## orthorhombic Sr2LaNbN4 in Pmn2_1, no. 31
r2SCAN results
entropy of lattice vibrations at 50 K: 20.8 J/(mol K)
entropy of lattice vibrations at 100 K: 62.4 J/(mol K)
entropy of lattice vibrations at 200 K: 138.4 J/(mol K)
entropy of lattice vibrations at 298 K: 198.4 J/(mol K)
entropy of lattice vibrations at 600 K: 322.4 J/(mol K)
entropy of lattice vibrations at 1000 K: 420.8 J/(mol K)

## amorphous Sn21.1Mg7.5Si7.2O64.2
r2SCAN+rVV10 results
remark: a learned potential made the glass
lattice vibrational entropy at 300 K: 2.15 k_B per atom
phonon zero-point energy: 76.7 meV atom⁻¹

## amorphous Si58Ca37Al5 oxynitride with 44% N
r2SCAN+rVV10 results
remark: a learned potential made the glass
lattice vibrational entropy at 300 K: 1.82 k_B per atom
phonon zero-point energy: 91.7 meV atom⁻¹

## monoclinic TiMo2Zr6N3 in C2/m, no. 12
PBEsol+DMFT results
coefficient of the T-linear term in the electronic heat capacity: 21.76 mJ/(mol K²)

## tetragonal Cr2Fe4CoRu in P-4m2, no. 115, 1 + 1 superlattice
PBEsol+DMFT results
coefficient of the T-linear term in the electronic heat capacity: 47.032 mJ/(mol K²)

## tetragonal ScPtRh2 in P4/mmm, no. 123, at 10 GPa
PBEsol+DMFT results
coefficient of the T-linear term in the electronic heat capacity: 7.712 mJ/(mol K²)

## amorphous C53H40Si7 at 1.927 g/cm³
r2SCAN+rVV10 results
remark: a learned potential made the glass
lattice vibrational entropy at 300 K: 0.791 k_B per atom
phonon zero-point energy: 212 meV atom⁻¹

## orthorhombic W2NbSi6 in Fmmm, no. 69
PBEsol+DMFT results
coefficient of the T-linear term in the electronic heat capacity: 5.814 mJ/(mol K²)